Simulation summary

| compound | space group | case | theory | remark | result |
|---|---|---|---|---|---|
| tetragonal Ag$_2$MgS$_4$Sn(112) | I$\bar{4}$, tetragonal | terminated by half a plane of S, with 2 S and Ag$_2$MgSn beneath, from the bulk band edges | HSE06 hybrid DFT | - | surface EA 5.06 eV |
| Ca$_{0.762}$Ba$_{2.238}$SnO | Pm$\bar{3}$m, cubic | configurationally random alloy | r²SCAN+rVV10 | HSE06's gap comes out narrower than the semilocal one, so one of them is wrong | ΔH$_f$ -1.67 eV/atom |
| RbSc5Te8 | C2/m | at 300 K | r²SCAN+rVV10 | - | cubic-to-harmonic force ratio in percent at classical thermal displacements 20; percentage contribution of four-phonon processes to the scattering of heat-carrying phonons 19; percentage contribution of tunneling to thermal conductivity 13 |
| hexagonal Fe$_3$O$_{15}$Rh$_7$ | P6$_3$/mcm, hexagonal | - | r²SCAN+U | - | largest atomic magnetic moment 3.74 μB; magnetization 0.21 T; energy by which FM order is favored over the best competing order -299 meV per magnetic atom |
| monoclinic Cs$_2$GeSe$_3$(11$\bar{1}$) | C2/m, monoclinic | Cs-terminated, with Se beneath | r²SCAN+rVV10 | - | surface energy γ 0.20 J m⁻² |
| hexagonal Ag$_5$Sr(10$\bar{1}$1) | P6/mmm, hexagonal | terminated by half a plane of Ag, with Ag and SrAg$_2$ beneath | r2SCAN meta-GGA | - | work function Φ 3.83 eV |
| monoclinic In$_3$S$_6$Y | P2$_1$/m, monoclinic | antisite yttrium on the indium sublattice ($\mathrm{Y_{In}}$), on the 2e position, fractional coordinates 0.98, 0.25, 0.7 | r²SCAN with HSE06 band edges | - | no. of unpaired e⁻ (charge +1) 1; no. of unpaired e⁻ (charge 0) 0.00 |
| rhombohedral BiCa$_2$Rh$_3$ | R$\bar{3}$m, rhombohedral | - | r2SCAN meta-GGA | - | volume-normalized absorption cross section of a small nanosphere in water (400–700 nm) 25 μm²/μm³; volume-normalized absorption cross section of a small nanosphere in water (700–1350 nm) 4.3 μm²/μm³ |
| hexagonal N$_3$SiTi$_4$ | P6$_3$/mmc, hexagonal | - | r2SCAN meta-GGA | - | 298 K rms displacement ⟨u_c²⟩^(1/2) of titanium atoms 0.058 Å; rms displacement of Ti perpendicular to c at 298 K 0.057 Å; 298 K rms displacement ⟨u_c²⟩^(1/2) of silicon atoms 0.054 Å; rms displacement of Si perpendicular to c at 298 K 0.108 Å; 298 K rms displacement ⟨u_c²⟩^(1/2) of nitrogen atoms 0.060 Å; rms displacement of N perpendicular to c at 298 K 0.058 Å |
| orthorhombic Al$_3$Ge$_4$Pr$_2$ | Cmce, orthorhombic | - | r2SCAN meta-GGA | - | reflectance at 450 nm 61 %; reflectance at 550 nm 62 %; reflectance at 633 nm 62 %; reflectance at 650 nm 62 % |
| cubic Cu$_3$Sb$_4$Tb$_3$ | I$\bar{4}$3d, cubic | - | r2SCAN meta-GGA | - | average QTAIM charge of Tb 1.61 e; average QTAIM charge of Cu -0.46 e; average QTAIM charge of Sb -0.86 e |
| Rb3Zn2PdF9 | P-3m1 | - | r2SCAN meta-GGA | - | net magnetic moment μ 0.00 μ_B/atom |
| rhombohedral CdCl$_6$K$_2$Sn | R3, rhombohedral | - | DFT (PBEsol) | - | Debye temperature derived from elastic moduli 178.5 K |
| cubic GeMg$_2$Se$_4$ | Fd$\bar{3}$m, cubic | - | optB88-vdW | - | cell volume per atom 24.2 Å³/atom |
| monoclinic Cl$_6$GeMn$_2$ | C2/m, monoclinic | +−+− spin arrangement | HSE06 hybrid DFT | - | maximum spin magnetic moment on a single atom 4.506 μB; E − E(FM start) -1.445 meV per Mn atom |
| Tl4HoEr3S8 | R-3m | - | r²SCAN+rVV10 | 4f levels left out | E$_{hull}$ 0.0 meV/atom; density 7.17 g/cc; heat of formation with spin-orbit effects included -1.704 eV/atom |
| monoclinic ZnV$_2$O$_6$(10$\bar{1}$) on top of hexagonal Mg$_3$BN$_3$(10$\bar{1}$2) | - | - | r²SCAN+rVV10 | - | shortest distance across the interface 2.01 Å |
| BaNiZn | P63/mmc | - | r2SCAN meta-GGA | - | out-of-plane (c-axis) ρλ product 21.65 10⁻¹⁶ Ω m² |
| ZnPS3 on SnS2 | - | - | r²SCAN+rVV10 with HSE06 band edges | - | CBO (ZnPS$_3$ − SnS$_2$) 1.61 eV |
| tetragonal Mn$_2$Pt$_3$Ta | P4/mmm, tetragonal | - | r2SCAN meta-GGA | - | Ta 5d projected DOS at the Fermi level (states/eV per Ta atom) 0.60; Mn 3d projected DOS at the Fermi level (states/eV per Mn atom) 0.083; Pt 5d projected DOS at the Fermi level (states/eV per Pt atom) 0.12 |
| tetragonal HfTiZn$_2$ | P4/mmm, tetragonal | - | r2SCAN meta-GGA | - | CIE 1976 lightness 79; CIE a* 1; CIE b* 5; C*$_{ab}$ 5 |
| tetragonal Co$_3$Fe$_2$IrTi$_6$ | I4mm, tetragonal | - | DFT (PBEsol) | - | DOS within ~0.4 eV of E$_F$ 0.896 states/eV per atom; spin polarization near the Fermi level 22.43 %; maximum spin magnetic moment on a single atom 1.022 μB |
| orthorhombic AsCdNaO$_4$ | Pnma, orthorhombic | - | HSE06 hybrid DFT | - | calculated bandgap energy 4.06 eV |
| Pt3C | R-3m | - | r2SCAN meta-GGA | - | net magnetic moment μ 0.00 μ_B/atom |
| monoclinic O$_{13}$P$_3$Ti$_3$ | P2$_1$/m, monoclinic | - | r²SCAN+U | - | occupation n_3d per Ti atom 2.0; band center ε_3d − E$_{VBM}$ of occupied Ti states -5.03 eV; occupation n_3p per P atom 1.0; band center ε_3p − E$_{VBM}$ of occupied P states -7.39 eV; occupation n_2p per O atom 5.0; band center ε_2p − E$_{VBM}$ of occupied O states -5.05 eV |
| monoclinic As$_3$S$_6$Sc | P2$_1$/m, monoclinic | - | r²SCAN + SOC | The undoped crystal's own electrons and holes change the coefficient by 10 μV/K or more up to 10¹⁸ per cm³ at 600 K and up to 10¹⁹ at 900 K, and the second set's often at heavier doping and lower temperature too. Those values, of which some even have their sign reversed, hang on the gap, and on giving electrons and holes the same relaxation time. r2SCAN usually makes a gap too narrow. HSE06 gives these bands a gap of 1.25 eV | carrier concentration n = p in the undoped material at 600 K 6.5e+16 cm⁻³; carrier concentration n = p in the undoped material at 900 K 1.3e+18 cm⁻³ |
| hexagonal IrTa$_2$V$_3$ | P6$_3$/mmc, hexagonal | - | r2SCAN meta-GGA | - | intraband plasma frequency 3.15 eV; root mean square (RMS) electron velocity on the Fermi surface 2.65 ×10⁵ m/s; product of electrical resistivity ρ and carrier mean free path λ 14.4 ×10⁻¹⁶ Ω m²; minimum plasma energy ħω_p 2.51 eV; largest principal plasma frequency 4.15 eV; ρλ along the most favorable axis 8.66 ×10⁻¹⁶ Ω m² |
| quartz-type aluminium arsenate(01$\bar{1}$2) | - | O-terminated, with O beneath | r2SCAN meta-GGA | - | O surface-atom displacement along the outward normal, referenced to the slab center -1.02 Å |
| bcc Li(110) on top of tetragonal PdHg(101) | - | - | r²SCAN+rVV10 | - | separation work 1.91 J m⁻²; shortest distance across the interface 2.47 Å; ΔΦ (Li relative to PdHg) -1.41 eV |
| trigonal Cd$_3$STe$_3$Zn | P3m1, trigonal | - | HSE06 hybrid DFT | - | calculated bandgap energy 0.89 eV |
| Sn(100)–WSSe monolayer (Se side down) interface | - | - | r²SCAN+rVV10 | - | unrelaxed W$_{sep}$ 0.391 J m⁻²; vertical distance between the monolayer and the surface 3.457 Å; contact work function 4.209 eV; VL shift on addition of the two-dimensional layer 0.824 eV |
| melt-quenched amorphous Ti$_{22.9}$Ta$_{8.9}$O$_{68.2}$ | - | - | r²SCAN with HSE06's shift | a learned potential made the glass | calculated Tauc bandgap E$_g$ 4.125 eV; refractive index (633 nm) 2.339 |